DFT (r2SCAN) gives intermetallic Sc₃Zn₂In₃ (P6̄2m, hexagonal) an energy above hull of 44 meV/atom, a cohesive energy of 3.23 eV/atom, a states at Fermi level of 0.59 per eV per atom, an unenhanced Sommerfeld coefficient of 11.12 mJ/(mol K²) and a density of 6.17 g/cm³.

DFT (r2SCAN) predicts that intermetallic CaPd₄InSn₂ (R3̄m, rhombohedral) has an energy above hull of 69 meV/atom, a cohesive energy of 4.03 eV/atom, a states at Fermi level of 0.33 per eV per atom, an unenhanced Sommerfeld coefficient of 6.24 mJ/(mol K²), a density of 9.11 g/cm³ and a formation energy with spin-orbit coupling of -0.593 eV/atom.

DFT (r2SCAN) gives BaCu4Sn2 (I4/mcm) an energy above hull of 72 meV/atom, a cohesive energy of 3.67 eV/atom, a states at Fermi level of 0.33 per eV per atom, an unenhanced Sommerfeld coefficient of 5.46 mJ/(mol K²), a density of 7.71 g/cm³ and a formation energy with spin-orbit coupling of -0.225 eV/atom.

DFT (r2SCAN) predicts that intermetallic ScPd₄Zn₃ (R3̄m, rhombohedral) has an energy above hull of 18 meV/atom, a cohesive energy of 3.79 eV/atom, a states at Fermi level of 0.47 per eV per atom, an unenhanced Sommerfeld coefficient of 8.88 mJ/(mol K²) and a density of 9.35 g/cm³.

DFT (r2SCAN) gives intermetallic TiMnPd₁₄ (P4/mmm, tetragonal) an energy above hull of 20 meV/atom, a cohesive energy of 4.36 eV/atom, a states at Fermi level of 0.88 per eV per atom, an unenhanced Sommerfeld coefficient of 33.1 mJ/(mol K²) and a density of 11.11 g/cm³.

DFT (r2SCAN) predicts that intermetallic Ni₄Zn₃Al (P4/mmm, tetragonal) has an energy above hull of 3 meV/atom, a cohesive energy of 3.68 eV/atom, a states at Fermi level of 0.38 per eV per atom, an unenhanced Sommerfeld coefficient of 7.20 mJ/(mol K²) and a density of 8.18 g/cm³.

DFT (r2SCAN) gives the magnesium iron boride MgFe₃B₄ (Cmcm, orthorhombic) an energy above hull of 155 meV/atom, a cohesive energy of 5.14 eV/atom, a states at Fermi level of 0.27 per eV per atom, an unenhanced Sommerfeld coefficient of 5.04 mJ/(mol K²) and a density of 5.56 g/cm³.

DFT (r2SCAN) predicts that As1 Co2 N1 Sr1 (Cmcm, orthorhombic) has an energy above hull of 36 meV/atom, a cohesive energy of 4.28 eV/atom, a states at Fermi level of 0.50 per eV per atom, an unenhanced Sommerfeld coefficient of 5.85 mJ/(mol K²) and a density of 6.61 g/cm³.

DFT (r2SCAN) predicts that Mg5AgAu2In2 (P4/mbm) has an energy above hull of 76 meV/atom, a cohesive energy of 2.59 eV/atom, a states at Fermi level of 0.32 per eV per atom, an unenhanced Sommerfeld coefficient of 7.6 mJ/(mol K²), a density of 6.78 g/cm³ and a formation energy with spin-orbit coupling of -0.294 eV/atom.

DFT (r2SCAN) gives the scandium platinum antimonide ScPt₉Sb₂ (P4/mmm, tetragonal) an energy above hull of 93 meV/atom, a cohesive energy of 5.49 eV/atom, a states at Fermi level of 0.42 per eV per atom, an unenhanced Sommerfeld coefficient of 11.9 mJ/(mol K²), a density of 17.31 g/cm³ and a formation energy with spin-orbit coupling of -0.434 eV/atom.

DFT (r2SCAN) predicts that Mg2Zn2Ga (Immm) has an energy above hull of 63 meV/atom, a cohesive energy of 1.95 eV/atom, a states at Fermi level of 0.24 per eV per atom, an unenhanced Sommerfeld coefficient of 2.80 mJ/(mol K²) and a density of 4.62 g/cm³.

DFT (r2SCAN) gives CaNiRh2B (P4/mmm) an energy above hull of 89 meV/atom, a cohesive energy of 5.19 eV/atom, a states at Fermi level of 0.52 per eV per atom, an unenhanced Sommerfeld coefficient of 6.10 mJ/(mol K²) and a density of 7.57 g/cm³.

DFT (r2SCAN) gives intermetallic SrCoZn (Imma, orthorhombic) an energy above hull of 298 meV/atom, a cohesive energy of 2.50 eV/atom, a states at Fermi level of 0.38 per eV per atom, an unenhanced Sommerfeld coefficient of 2.67 mJ/(mol K²) and a density of 5.89 g/cm³.

DFT (r2SCAN) gives intermetallic Hf₂Nb₃Ga₄ (P2₁/c, monoclinic) an energy above hull of 0.0 meV/atom, a cohesive energy of 5.34 eV/atom, a states at Fermi level of 0.54 per eV per atom, an unenhanced Sommerfeld coefficient of 11.34 mJ/(mol K²), a density of 9.60 g/cm³ and a formation energy with spin-orbit coupling of -0.523 eV/atom.

r2SCAN+rVV10 gives C1 Nb2 Se1 Te1 (P3m1, trigonal) an energy above hull of 0.0 meV/atom, a cohesive energy of 6.07 eV/atom, a states at Fermi level of 0.19 per eV per atom, an unenhanced Sommerfeld coefficient of 2.20 mJ/(mol K²), a density of 7.26 g/cm³ and a formation energy with spin-orbit coupling of -0.776 eV/atom.

DFT (r2SCAN) gives intermetallic WRuRhIr (Pmmm, orthorhombic) an energy above hull of 57 meV/atom, a cohesive energy of 6.95 eV/atom, a states at Fermi level of 0.40 per eV per atom, an unenhanced Sommerfeld coefficient of 3.76 mJ/(mol K²), a density of 16.97 g/cm³ and a formation energy with spin-orbit coupling of -0.238 eV/atom.

DFT (r2SCAN) predicts that CuMn4PaS8 (R3m) has an energy above hull of 37 meV/atom, a cohesive energy of 4.45 eV/atom, a states at Fermi level of 0.36 per eV per atom, an unenhanced Sommerfeld coefficient of 12.0 mJ/(mol K²), a density of 4.60 g/cm³ and a formation energy with spin-orbit coupling of -1.113 eV/atom.

DFT (r2SCAN) gives intermetallic Y₁₂Ni₆Pb (Im3̄, cubic) an energy above hull of 0.0 meV/atom, a cohesive energy of 4.59 eV/atom, a states at Fermi level of 0.85 per eV per atom, an unenhanced Sommerfeld coefficient of 38.0 mJ/(mol K²), a density of 5.82 g/cm³ and a formation energy with spin-orbit coupling of -0.367 eV/atom.

DFT (r2SCAN) predicts that Sc6 Si1 Te5 (C2/m, monoclinic) has an energy above hull of 4 meV/atom, a cohesive energy of 4.62 eV/atom, a states at Fermi level of 0.62 per eV per atom, an unenhanced Sommerfeld coefficient of 17.6 mJ/(mol K²), a density of 5.21 g/cm³ and a formation energy with spin-orbit coupling of -1.268 eV/atom.

r2SCAN+rVV10 predicts that the francium manganese telluride FrMn₅Te₈ (C2/m, monoclinic) has an energy above hull of 26 meV/atom, a states at Fermi level of 0.43 per eV per atom, an unenhanced Sommerfeld coefficient of 14.3 mJ/(mol K²), a density of 6.34 g/cm³ and a formation energy with spin-orbit coupling of -0.571 eV/atom.

DFT (r2SCAN) predicts that the rhodium platinum zinc silicide RhPtZn₄Si₂ (P6̄m2, hexagonal) has an energy above hull of 32 meV/atom, a cohesive energy of 3.71 eV/atom, a states at Fermi level of 0.15 per eV per atom, an unenhanced Sommerfeld coefficient of 2.80 mJ/(mol K²), a density of 8.68 g/cm³ and a formation energy with spin-orbit coupling of -0.416 eV/atom.

DFT (r2SCAN) gives intermetallic Sc₄Rh₂PtZn (R3̄m, rhombohedral) an energy above hull of 29 meV/atom, a cohesive energy of 5.22 eV/atom, a states at Fermi level of 0.46 per eV per atom, an unenhanced Sommerfeld coefficient of 8.56 mJ/(mol K²), a density of 7.77 g/cm³ and a formation energy with spin-orbit coupling of -0.948 eV/atom.

DFT (r2SCAN) predicts that Ca2Cu3AlGe4 (P-4m2) has an energy above hull of 11 meV/atom, a cohesive energy of 3.92 eV/atom, a states at Fermi level of 0.22 per eV per atom, an unenhanced Sommerfeld coefficient of 5.2 mJ/(mol K²) and a density of 5.53 g/cm³.

DFT (r2SCAN) gives intermetallic Zr₂Fe₃Cu (P6₃/mmc, hexagonal) an energy above hull of 64 meV/atom, a cohesive energy of 5.01 eV/atom, a states at Fermi level of 0.72 per eV per atom, an unenhanced Sommerfeld coefficient of 10.26 mJ/(mol K²) and a density of 7.75 g/cm³.

r2SCAN+rVV10 gives Pd1 Sb1 Te3 (C2/m, monoclinic) an energy above hull of 94 meV/atom, a cohesive energy of 3.12 eV/atom, a states at Fermi level of 0.42 per eV per atom, an unenhanced Sommerfeld coefficient of 4.95 mJ/(mol K²), a density of 7.25 g/cm³ and a formation energy with spin-orbit coupling of -0.167 eV/atom.

DFT (r2SCAN) gives intermetallic MnRh₃Ir₁₂ (P4/mmm, tetragonal) an energy above hull of 22 meV/atom, a cohesive energy of 6.63 eV/atom, a states at Fermi level of 0.90 per eV per atom, an unenhanced Sommerfeld coefficient of 33.8 mJ/(mol K²), a density of 19.74 g/cm³ and a formation energy with spin-orbit coupling of -0.072 eV/atom.

DFT (r2SCAN) gives intermetallic NiCu₃Al₄ (P4/mmm, tetragonal) an energy above hull of 47 meV/atom, a cohesive energy of 4.16 eV/atom, a states at Fermi level of 0.21 per eV per atom, an unenhanced Sommerfeld coefficient of 4.00 mJ/(mol K²) and a density of 5.90 g/cm³.

DFT (r2SCAN) gives MgHfPd6 (P4/mmm) an energy above hull of 0.0 meV/atom, a cohesive energy of 4.78 eV/atom, a states at Fermi level of 0.64 per eV per atom, an unenhanced Sommerfeld coefficient of 12.08 mJ/(mol K²), a density of 11.25 g/cm³ and a formation energy with spin-orbit coupling of -0.695 eV/atom.

DFT (r2SCAN) predicts that Hf2ZnSi (P21/m) has an energy above hull of 39 meV/atom, a cohesive energy of 5.31 eV/atom, a states at Fermi level of 0.50 per eV per atom, an unenhanced Sommerfeld coefficient of 4.72 mJ/(mol K²), a density of 10.61 g/cm³ and a formation energy with spin-orbit coupling of -0.596 eV/atom.

DFT (r2SCAN) predicts that ordered Zr₃In₀.₇₅Ga₀.₂₅ (P4/mmm, tetragonal) has an energy above hull of 14 meV/atom, a cohesive energy of 5.20 eV/atom, a states at Fermi level of 0.70 per eV per atom, an unenhanced Sommerfeld coefficient of 6.60 mJ/(mol K²) and a density of 7.18 g/cm³.

DFT (r2SCAN) predicts that Ba2AuSi2 (C2/m) has an energy above hull of 68 meV/atom, a cohesive energy of 3.96 eV/atom, a states at Fermi level of 0.47 per eV per atom, an unenhanced Sommerfeld coefficient of 5.50 mJ/(mol K²), a density of 6.07 g/cm³ and a formation energy with spin-orbit coupling of -0.602 eV/atom.

DFT (r2SCAN) gives intermetallic Ca₂Ir₂GaAl (Ibam, orthorhombic) an energy above hull of 63 meV/atom, a cohesive energy of 4.82 eV/atom, a states at Fermi level of 0.40 per eV per atom, an unenhanced Sommerfeld coefficient of 5.70 mJ/(mol K²), a density of 7.66 g/cm³ and a formation energy with spin-orbit coupling of -0.651 eV/atom.